DFT results

sodium titanium bismuth oxide (NaTi2BiO6) in R3, No. 146 / r2SCAN meta-GGA / volume per atom 11.8 Å³/atom
Re16C5N3 in P-6m2 / r2SCAN meta-GGA / volume per atom 11.5 Å³/atom
SrLa2Se4 in I-42d / r2SCAN+rVV10 / volume per atom 27.1 Å³/atom
MgCu2SiSSe3 in Cm, No. 8 / SCAN+rVV10 / volume per atom 20.7 Å³/atom
Ca4As2O in I-42d, No. 122 / r2SCAN+rVV10 / volume per atom 28.4 Å³/atom
Ti2MoCo6Ni3 in R3m / r2SCAN meta-GGA / volume per atom 11.4 Å³/atom
tantalum niobium nitride (TaNb2N3) in Immm, No. 71, under 6 GPa pressure / DFT (PBEsol) / volume per atom 10.3 Å³/atom
Zr3AlN in Cmcm / r2SCAN meta-GGA / volume per atom 17.5 Å³/atom
chromium tin sulfide (Cr3SnS8) in R-3m, No. 166 / r2SCAN meta-GGA / volume per atom 19.9 Å³/atom
beryllium diphosphide in P21/c, No. 14 / DFT (PBEsol) / volume per atom 16.0 Å³/atom
Sc2AuAl3 intermetallic in R-3m, No. 166 / r2SCAN meta-GGA / volume per atom 17.9 Å³/atom
TiCu2Ir intermetallic in Fm-3m, No. 225 / PBEsol+SOC / volume per atom 13.1 Å³/atom